DFT results

Within r2SCAN, AlGa₂Ba [#62] is found to have a ρ × λ (worst axis) of 70.4 ×10⁻¹⁶ Ω m².
Zn₃IrLa₄ [#123] was studied in PET-OMat-S (machine-learned potential), where its bulk modulus K equals 55 GPa.
Within BEEF-vdW, Cu₆Co₃TiZr₂ [#69] is found to have a calculated energy band gap of 0.00 eV.
Na2CoGeO4 [Pc] was studied in HSE06, on the structure from r2SCAN+U, of the electrons alone, at long wavelengths, where its Δn equals 0.024 and its refractive index equals 1.677.
Tc₂SrBa₂N₆ [#12] was studied in r2SCAN, where its me* (DOS) equals 3.1 m₀, its effective density of states for electrons at T = 300 K equals 1.4e+20 cm⁻³, its energy difference between the first and second conduction bands equals 0.41 eV, its hole effective mass mh* equals 2.9 m₀, its effective hole mass for density of states calculations equals 5.2 m₀ and its hole effective density of states (Nv) at 300 K equals 2.9e+20 cm⁻³.
YAgO2 [C2/m] was studied in r2SCAN, where its softest optical mode frequency at q = 0 (negative if unstable) equals 88.86 cm-1, its average ε∞ equals 4.600 and its mean long-wavelength refractive index equals 2.145.
ordered CdSe₀.₈Te₀.₂ [#166] was studied in PBEsol, where its volume per atom equals 23.2 Å^3/atom.
Within r2SCAN, InMg₃N [#221] is found to have a shear modulus of 51 GPa and a Young's modulus of 125 GPa.
Geᵢ in ordered Sr₀.₅Ca₁.₅Ge [#26] was studied in r2SCAN with HSE06 band edges (remark: further charges may be stable), where its emission FWHM at 300 K for hole capture in charge state 0 equals 0.21 eV.
Within r2SCAN with spin–orbit coupling, p-type transport in BiAl₂As [#122] (remark: The undoped crystal's own electrons and holes change the coefficient by 10 μV/K or more up to 10¹⁸ per cm³ at 900 K, and the second set's often at heavier doping and lower temperature too. Those values hang on the gap, and on giving electrons and holes the same relaxation time. r2SCAN usually makes a gap too narrow. HSE06 gives these bands a gap of 1.08 eV) is found to have a (S²σ/τ)_max at T = 300 K subject to abs(S) ≥ 100 μV/K of 5.5 ×10¹⁰ W/(m K² s).
Within r2SCAN, Sn₁₆Cu₁₇ [#187] is found to have a volume per atom of 18.3 Å^3/atom.
InLi₂BS₄ [#82] was studied in PBEsol (remark: without LO-TO splitting), where its highest-frequency Γ mode without LO–TO splitting equals 632 cm-1.